{"formula": "tetragonal PtCu", "sg": "P4/nmm", "xc": "HISS+SOC", "density of states within about 0.2 eV of the Fermi energy [states/eV per atom]": 0.342, "average Fermi velocity [10⁵ m/s]": 8.198}
{"formula": "monoclinic PtMoSe4", "sg": "C2/m", "xc": "rVV10", "density of states within about 0.2 eV of the Fermi energy [states/eV per atom]": 0.581, "isotropic shear modulus μ (Hill approximation) [GPa]": 25.03, "aggregate Young's modulus Y (VRH) [GPa]": 64.33, "Poisson's ratio from the Hill-averaged bulk and shear moduli": 0.285}
{"formula": "trigonal SiWCN", "sg": "P3m1", "xc": "AM05", "density of states within about 0.2 eV of the Fermi energy [states/eV per atom]": 0.645, "average Fermi velocity [10⁵ m/s]": 2.729}
{"formula": "TaCr2", "sg": "Fd-3m", "case": "-2% uniaxial strain along [111]", "xc": "MN12-SX", "density of states within about 0.2 eV of the Fermi energy [states/eV per atom]": 0.485}
{"formula": "tetragonal IrIn6", "sg": "P4/mmm", "case": "under biaxial strain of -3% in the (110) plane", "xc": "HISS", "density of states within about 0.2 eV of the Fermi energy [states/eV per atom]": 0.400, "average of the two in-plane principal stresses (tension taken as positive) [GPa]": -3.386}
{"formula": "VBr2Cl", "sg": "Ama2", "case": "on the lattice of TiBr2Cl", "xc": "r2SCAN+rVV10", "density of states within about 0.2 eV of the Fermi energy [states/eV per atom]": 0.426, "degree of spin polarisation around E_F [%]": 100, "maximum atom-resolved spin moment [Bohr magnetons]": 1.849}
{"formula": "cubic Sr2P", "sg": "Fd-3m", "case": "(001) surface plane, t_film = 12.5 Å", "xc": "MS-B86bl", "density of states within about 0.2 eV of the Fermi energy [states/eV per atom]": 0.441}
{"formula": "monoclinic Sr2SnSiGe", "sg": "Pm", "xc": "DFT (PBEsol)", "density of states within about 0.2 eV of the Fermi energy [states/eV per atom]": 0.353, "isotropic shear modulus μ (Hill approximation) [GPa]": 28.27, "aggregate Young's modulus Y (VRH) [GPa]": 70.07, "Poisson's ratio from the Hill-averaged bulk and shear moduli": 0.239, "v_L (polycrystal) [km s⁻¹]": 4.096, "isotropic aggregate V_S [km s⁻¹]": 2.399}